First-principles data

We ran r2SCAN+D4 on NiAs-type PtSn (space group #194) and found that its conventional cell volume is 80.44 Å³ and its number of atoms in the cell is 4.

We ran r2SCAN meta-GGA on B1 InSb and found that its volume of the conventional unit cell (8 atoms) is 223.6 Å³ and its volume per atom is 27.95 Å³.

We ran PW91 on Li2Al (space group #63) and found that its volume of the conventional unit cell is 199.5 Å³ and its number of atoms in the cell is 12.

When Ir5RhPt2Al8 (space group #69) is calculated with HSE06 hybrid DFT, the cell volume (Z = 4) is 868.7 Å³.

When Rb3TcO4 (space group I-42m) is calculated with DFT (PBEsol), the unit cell volume (16 atoms) is 331.7 Å³.

When Cu8In3Sn (space group R3m) is calculated with optPBE-vdW, the conventional cell volume (hexagonal axes, Z = 3) is 568.6 Å³ and the volume per atom is 15.79 Å³.

When Bi3O4I (space group #123) is calculated with AM05, the unit cell volume (Z = 1) is 152.3 Å³ and the volume per atom is 19.04 Å³.

We ran PET-MAD-S 1.6 (machine-learned potential) on HfNbSi2C4 (space group #156) and found that its volume of the conventional unit cell is 203.5 Å³ and its number of atoms in the cell is 16.

When BaPbTi2O6 (space group #160) is calculated with PET-OMat-S+D3(BJ) (machine-learned potential), the unit cell volume (hexagonal axes) is 385.4 Å³ and the number of atoms in the cell is 30.

We ran SevenNet-l3i5 (machine-learned potential) on SnZn3O4 (space group C2/m) and found that its unit cell volume is 198.1 Å³ and its number of formula units Z is 2.

When RaMnO2 (space group Cmcm) is calculated with r2SCAN+rVV10, the volume of the unit cell is 277.4 Å³, the number of formula units Z is 4 and the volume per atom is 17.34 Å³.

We ran PET-OMat-S (machine-learned potential) on BaCuN (space group #15) and found that its unit-cell volume (36 atoms) is 765.0 Å³.